With r²SCAN, we obtain for monoclinic Bi3Ag2NaS6 (space group C2/m, #12) a non-SOC r2SCAN band gap of 1.01 eV.

With r²SCAN, we obtain for tetragonal barium copper sulfide fluoride (BaCuSF) (space group P4/nmm, #129) a non-SOC r2SCAN band gap of 1.86 eV. In the lab, it shows a band gap of 3.2 eV (298 K, bulk sample, undoped).

With r²SCAN, we obtain for orthorhombic HfAlCuS4 (space group Imma, #74) a non-SOC r2SCAN band gap of 0.37 eV.

With r²SCAN, we obtain for orthorhombic phosphorus(V) bromide (PBr5) (space group Pbcm, #57) a non-SOC r2SCAN band gap of 2.17 eV.